With LDA, we obtain for CuYSrS3 (Cmcm) a conventional cell volume of 486.1 Å³, a number of atoms in the cell of 24 and a volume per atom of 20.26 Å³.
Calculations on PtS (R3m) with GGA-PBEsol yield a conventional cell volume (hexagonal axes) of 298.2 Å³, a number of formula units Z of 9 and a volume per atom of 16.56 Å³.
With WC, we obtain for SnCoCu2S4 (Fmm2) a conventional cell volume of 608.6 Å³, a number of formula units Z of 4 and a volume per atom of 19.02 Å³.
Calculations on NaN3 (Cmce) with r2SCAN+rVV10 yield a conventional cell volume of 225.1 Å³ and a number of atoms in the cell of 16.
With r²SCAN, we obtain for Mo3ZnSe4 (P1) a conventional cell volume of 322.7 Å³ and a number of formula units Z of 2.
Calculations on GaInLi2S4 (I-4) with SevenNet-0 (machine-learned potential) yield a conventional cell volume of 350.7 Å³ and a number of atoms in the cell of 16.
Calculations on HfNi2Si2 (I4/mmm) with GGA-PBE yield a conventional cell volume (10 atoms) of 136.1 Å³.
With HISS, we obtain for Zn3Al (R-3m) a conventional cell volume (hexagonal axes, Z = 3) of 186.4 Å³ and a volume per atom of 15.53 Å³.